Ru2CoNi (11-20) in P-6m2, 3.9 Å slab by PBEsol+DMFT -> γ 58.04 mJ/(mol K²)
LiCoN in Pmn21, +3% biaxial strain in the (010) plane by PBEsol+DMFT -> γ 6.816 mJ/(mol K²)
rocksalt NbC in Fm-3m, uniaxial strain ε = +2.25% along [111] by PBEsol+DMFT -> γ 1.800 mJ/(mol K²) [experiment: unstrained NbC (Fm-3m): Sommerfeld coefficient = 2.6 mJ/(mol K²) (low-temperature specific heat)]
TiCoNi2 in P4/mmm, (001) plane strained biaxially by +2% by PBEsol+DMFT -> γ 19.692 mJ/(mol K²)
TiFeCoGa (110) in F-43m, 4.1 Å slab by PBEsol+DMFT -> γ 29.268 mJ/(mol K²)
Mg2Co3Ga in R-3m, (0001) plane strained biaxially by -1% by PBEsol+DMFT -> γ 94.38 mJ/(mol K²)
TiMoSe4 in Cmm2, in the WMoSe4 lattice by PBEsol+DMFT -> γ 9.834 mJ/(mol K²)
Pd2Au2Sn in I4/mmm by PBEsol+DMFT -> γ 4.135 mJ/(mol K²)
HfZrVTe2Se4 in P1 by PBEsol+DMFT -> γ 54.846 mJ/(mol K²)
D022 NbAl3 in I4/mmm, (110) plane strained biaxially by -0.8% by PBEsol+DMFT -> γ 1.592 mJ/(mol K²)
LaNiO2 in P4/mmm by PBEsol+DMFT (remark: doubtful: the differences between the cells may be largely numerical noise or rounding) -> γ 24.120 mJ/(mol K²)
NbNi2 in Immm by PBEsol+DMFT -> γ 6.558 mJ/(mol K²)
CoNiCu3 in Imm2 by PBEsol+DMFT -> γ 65.80 mJ/(mol K²)
Sc2V3Cu in R-3m by PBEsol+DMFT -> γ 22.770 mJ/(mol K²)
β-MoB in Cmcm by PBEsol+DMFT -> γ 2.316 mJ/(mol K²) [experiment: MoB (phase not stated): Sommerfeld coefficient = 2.32 mJ/(mol K²)]
Co2Pt3NiCuAu in P-1 by PBEsol+DMFT -> γ 170.08 mJ/(mol K²)
B2 CoGa in Pm-3m by PBEsol+DMFT -> γ 3.726 mJ/(mol K²)
ZrCo2P2 in I4/mmm by PBEsol+DMFT -> γ 18.380 mJ/(mol K²)
NiO2F in C2221 by PBEsol+DMFT -> γ 28.408 mJ/(mol K²)
ordered CuBr1.5Cl0.5 in Pm by PBEsol+DMFT (remark: doubtful: the run may have ended in a false, metastable or unconverged electronic or spin state) -> γ 3.660 mJ/(mol K²)
CaNi2Ge2 in I4/mmm by PBEsol+DMFT -> γ 8.245 mJ/(mol K²)
Co3Si in P63/mmc, uniaxial strain ε = +1.5% along [1-100] by PBEsol+DMFT -> γ 19.800 mJ/(mol K²)
V2Co3Ni in C2 by PBEsol+DMFT -> γ 35.976 mJ/(mol K²)
Ni4InSn6 (001) in I-42m, 4.7 Å slab by PBEsol+DMFT -> γ 18.66 mJ/(mol K²)
Ti6CdCu2 in Fmmm by PBEsol+DMFT -> γ 17.748 mJ/(mol K²)
Ti2CrCoPt2Al2 in P-4m2 by PBEsol+DMFT -> γ 24.208 mJ/(mol K²)
ZrNi2Si in P63/mmc by PBEsol+DMFT -> γ 9.264 mJ/(mol K²)
FeB-type MnB, (010) plane strained biaxially by +0.75% by PBEsol+DMFT -> γ 19.238 mJ/(mol K²) [experiment: unstrained MnB (Pnma): Sommerfeld coefficient = 5.48 mJ/(mol K²)]
Nb2MoCrN4 in P-6m2 by PBEsol+DMFT -> γ 14.648 mJ/(mol K²)
W2MoCo3 in Pmm2 by PBEsol+DMFT -> γ 20.526 mJ/(mol K²)
Sr2Ni2As2N in C2/m by PBEsol+DMFT -> γ 11.165 mJ/(mol K²)
YZr2Rh3 in P4/mmm by PBEsol+DMFT -> γ 11.886 mJ/(mol K²)